Computed values

Pb3Ag2Se4 in C2/m was studied in r²SCAN+rVV10, where its silver electric field gradient (Vzz) equals 3.51 ×10²¹ V/m² and its asymmetry parameter of the electric field gradient at Ag equals 0.37.
MnZnAs2O7 in P2_1/c was studied in r²SCAN+U, where its zinc electric field gradient (Vzz) equals -2.05 ×10²¹ V/m², its asymmetry parameter of the electric field gradient at Zn equals 0.82, its modulus of the zinc nuclear quadrupole coupling e²Qq/h equals 6.06 MHz, its highest ν_NQR(Zn) equals 1.65 MHz, its manganese electric field gradient (Vzz) equals 5.45 ×10²¹ V/m² and its asymmetry parameter of the electric field gradient at Mn equals 0.14.
Ti2RhCu in P4/mmm was studied in r²SCAN, where its titanium electric field gradient (Vzz) equals 0.42 ×10²¹ V/m², its asymmetry parameter of the electric field gradient at Ti equals 0.00, its modulus of the titanium nuclear quadrupole coupling e²Qq/h equals 2.53 MHz, its highest ν_NQR(Ti) equals 0.542 MHz, its rhodium electric field gradient (Vzz) equals 1.21 ×10²¹ V/m² and its asymmetry parameter of the electric field gradient at Rh equals 0.00.
ordered LaPd2In0.5Al1.5 in P-4m2 was studied in r²SCAN, where its lanthanum electric field gradient (Vzz) equals 4.94 ×10²¹ V/m², its asymmetry parameter of the electric field gradient at La equals 0.18, its modulus of the lanthanum nuclear quadrupole coupling e²Qq/h equals 24.6 MHz, its highest ν_NQR(La) equals 5.25 MHz, its indium electric field gradient (Vzz) equals -1.61 ×10²¹ V/m² and its asymmetry parameter of the electric field gradient at In equals 0.00.
Within r²SCAN+rVV10, GaNaP2Se6 in P-31c is found to have a sodium electric field gradient (Vzz) of -0.164 ×10²¹ V/m², an asymmetry parameter of the electric field gradient at Na of 0.00, a modulus of the sodium nuclear quadrupole coupling e²Qq/h of 0.411 MHz, a highest ν_NQR(Na) of 0.206 MHz, a gallium electric field gradient (Vzz) of -1.24 ×10²¹ V/m² and an asymmetry parameter of the electric field gradient at Ga of 0.00.
AlWSi in Fdd2 was studied in r²SCAN, where its silicon electric field gradient (Vzz) equals -2.43 ×10²¹ V/m² and its asymmetry parameter of the electric field gradient at Si equals 0.46.
C16H28MnN10O10 in P-1 was studied in r²SCAN+rVV10, where its manganese electric field gradient (Vzz) equals -2.10 ×10²¹ V/m², its asymmetry parameter of the electric field gradient at Mn equals 0.93, its modulus of the manganese nuclear quadrupole coupling e²Qq/h equals 16.8 MHz and its highest ν_NQR(Mn) equals 4.49 MHz.
BeLi2Br4 in I-42m was studied in r²SCAN+rVV10, where its lithium electric field gradient (Vzz) equals 0.049 ×10²¹ V/m², its asymmetry parameter of the electric field gradient at Li equals 0.76, its modulus of the lithium nuclear quadrupole coupling e²Qq/h equals 0.047 MHz, its highest ν_NQR(Li) equals 0.026 MHz, its beryllium electric field gradient (Vzz) equals 0.025 ×10²¹ V/m² and its asymmetry parameter of the electric field gradient at Be equals 0.00.
Within r²SCAN+rVV10, NpCaTl2S4 in P2/m is found to have a calcium electric field gradient (Vzz) of 1.06 ×10²¹ V/m², an asymmetry parameter of the electric field gradient at Ca of 0.29, a modulus of the calcium nuclear quadrupole coupling e²Qq/h of 1.05 MHz and a highest ν_NQR(Ca) of 0.223 MHz.
Within r²SCAN+rVV10, In5NaSe8 in P-42m is found to have a sodium electric field gradient (Vzz) of -0.65 ×10²¹ V/m², an asymmetry parameter of the electric field gradient at Na of 0.00, a modulus of the sodium nuclear quadrupole coupling e²Qq/h of 1.64 MHz and a highest ν_NQR(Na) of 0.818 MHz.
FeCrAs4 in P2/m was studied in r²SCAN, where its chromium electric field gradient (Vzz) equals -3.51 ×10²¹ V/m², its asymmetry parameter of the electric field gradient at Cr equals 0.14, its modulus of the chromium nuclear quadrupole coupling e²Qq/h equals 12.7 MHz, its highest ν_NQR(Cr) equals 6.39 MHz, its iron electric field gradient (Vzz) equals -9.55 ×10²¹ V/m² and its asymmetry parameter of the electric field gradient at Fe equals 0.91.
La3NSe3 in C2/m was studied in r²SCAN+rVV10, where its nitrogen electric field gradient (Vzz) equals 1.46 ×10²¹ V/m², its asymmetry parameter of the electric field gradient at N equals 0.62, its modulus of the nitrogen nuclear quadrupole coupling e²Qq/h equals 0.721 MHz and its highest ν_NQR(N) equals 0.653 MHz.
Within r²SCAN+rVV10, CsSbH2Br8 in P-1 is found to have a cesium electric field gradient (Vzz) of -6.96 ×10²¹ V/m², an asymmetry parameter of the electric field gradient at Cs of 0.65, a modulus of the cesium nuclear quadrupole coupling e²Qq/h of 0.578 MHz, a highest ν_NQR(Cs) of 0.118 MHz, an antimony electric field gradient (Vzz) of -2.38 ×10²¹ V/m² and an asymmetry parameter of the electric field gradient at Sb of 0.54.
V5W5Cr2 in C2/m was studied in r²SCAN, where its chromium electric field gradient (Vzz) equals 0.53 ×10²¹ V/m², its asymmetry parameter of the electric field gradient at Cr equals 0.25, its modulus of the chromium nuclear quadrupole coupling e²Qq/h equals 1.92 MHz and its highest ν_NQR(Cr) equals 0.972 MHz.
Within r²SCAN, SnBa2SbO6 in Fm-3m is found to have a barium electric field gradient (Vzz) of 0.00 ×10²¹ V/m², a tin electric field gradient (Vzz) of 0.00 ×10²¹ V/m², an antimony electric field gradient (Vzz) of 0.00 ×10²¹ V/m², an oxygen electric field gradient (Vzz) of 11.6 ×10²¹ V/m², an asymmetry parameter of the electric field gradient at O of 0.00 and a modulus of the oxygen nuclear quadrupole coupling e²Qq/h of 7.16 MHz.
TaTl2RbI8 in P2/m was studied in r²SCAN+rVV10, where its tantalum electric field gradient (Vzz) equals -9.64 ×10²¹ V/m², its asymmetry parameter of the electric field gradient at Ta equals 0.08, its modulus of the tantalum nuclear quadrupole coupling e²Qq/h equals 739 MHz and its highest ν_NQR(Ta) equals 158 MHz.